DFT results

petzite (Ag₃AuTe₂) was studied in r2SCAN+rVV10, where its magnetic moment per atom equals 0.00 μB per atom.
Within DFT (PBEsol), Co₃AgAl₄ (space group P3m1) is found to have a magnetic moment per atom of 0.45 μB per atom.
Within DFT (PBEsol), Co4Mn2GaSi (space group P4/mmm) (1 + 1 superlattice) is found to have a magnetic moment per atom of 1.13 μB per atom.
FeSeO₄·H₂O (space group C2/c) was studied in r2SCAN+U, where its magnetic moment per atom equals 0.00 μB per atom.